First-principles data

Q: What does r2SCAN give for Y$_2$TaPt$_4$Ga$_3$ (P-4m2, no. 115)?
A: The mean Bader basin volume V$_{Bader}$ of Y is 15.5 Å3, the mean Bader basin volume V$_{Bader}$ of Ta is 15.4 Å3, the mean Bader basin volume V$_{Bader}$ of Pt is 24.4 Å3 and the mean Bader basin volume V$_{Bader}$ of Ga is 14.2 Å3.

Q: What does r2SCAN give for TaNb$_2$Mo$_2$ (Cmcm, no. 63)?
A: The mean Bader basin volume V$_{Bader}$ of Ta is 16.6 Å3, the mean Bader basin volume V$_{Bader}$ of Nb is 15.7 Å3 and the mean Bader basin volume V$_{Bader}$ of Mo is 18.3 Å3.

Q: What does r2SCAN give for Hf$_3$AlCN (P-3m1, no. 164)?
A: The mean Bader basin volume V$_{Bader}$ of Hf is 13.3 Å3, the mean Bader basin volume V$_{Bader}$ of Al is 23.0 Å3, the mean Bader basin volume V$_{Bader}$ of C is 13.4 Å3 and the mean Bader basin volume V$_{Bader}$ of N is 12.1 Å3.

Task: estimate the r2SCAN result for CaYPdAg (F-43m).
Answer: mean Bader basin volume V$_{Bader}$ of Ca 13.6 Å3, mean Bader basin volume V$_{Bader}$ of Y 16.9 Å3, mean Bader basin volume V$_{Bader}$ of Pd 30.9 Å3 and mean Bader basin volume V$_{Bader}$ of Ag 28.9 Å3

Q: What does r2SCAN+rVV10 give for rhombohedral CeAg3I8 (R-3m, rhombohedral)?
A: The mean Bader basin volume V$_{Bader}$ of Ag is 20.1 Å3, the mean Bader basin volume V$_{Bader}$ of Ce is 20.3 Å3 and the mean Bader basin volume V$_{Bader}$ of I is 43.2 Å3.

Q: What does r2SCAN give for CaUSbO$_2$ (I4mm, no. 107)?
A: The mean Bader basin volume V$_{Bader}$ of Ca is 13.0 Å3, the mean Bader basin volume V$_{Bader}$ of U is 19.0 Å3, the mean Bader basin volume V$_{Bader}$ of Sb is 41.3 Å3 and the mean Bader basin volume V$_{Bader}$ of O is 12.8 Å3.

Task: estimate the r2SCAN result for Sr4Mg3Zn (P4/mmm).
Answer: mean Bader basin volume V$_{Bader}$ of Sr 24.8 Å3, mean Bader basin volume V$_{Bader}$ of Mg 46.2 Å3 and mean Bader basin volume V$_{Bader}$ of Zn 41.2 Å3

Q: What does r2SCAN give for Y4PtZn3 (P4/mmm)?
A: The mean Bader basin volume V$_{Bader}$ of Y is 16.7 Å3, the mean Bader basin volume V$_{Bader}$ of Pt is 30.0 Å3 and the mean Bader basin volume V$_{Bader}$ of Zn is 26.9 Å3.